| Compound | Symmetry | System | Theory | Result |
|---|---|---|---|---|
| Mg<sub>2</sub>HfO<sub>4</sub> | #12 | n-type conduction | r²SCAN + spin-orbit coupling | highest power factor over relaxation time (300 K) 3.3 ×10¹⁰ W/(m K² s); highest power factor over relaxation time (600 K) 9.0 ×10¹⁰ W/(m K² s); highest power factor over relaxation time (900 K) 16 ×10¹⁰ W/(m K² s) |
| ordered Cd<sub>0.75</sub>Zn<sub>0.25</sub>Te | #215 | p-type carriers | r²SCAN + spin-orbit coupling | highest power factor over relaxation time (with a coefficient of at least 100 microvolt per K, 900 K) 33 ×10¹⁰ W/(m K² s) |
| La<sub>3</sub>SbN<sub>2</sub> | #59 | n-type conduction | HSE06 + spin-orbit coupling | highest power factor over relaxation time (300 K) 3.3 ×10¹⁰ W/(m K² s); highest power factor over relaxation time (600 K) 8.5 ×10¹⁰ W/(m K² s); highest power factor over relaxation time (900 K) 16 ×10¹⁰ W/(m K² s) |
| CuP4N7 | Pmn21 | holes | HSE06 + spin-orbit coupling | highest power factor over relaxation time (300 K) 18 ×10¹⁰ W/(m K² s); highest power factor over relaxation time (600 K) 27 ×10¹⁰ W/(m K² s); highest power factor over relaxation time (900 K) 27 ×10¹⁰ W/(m K² s) |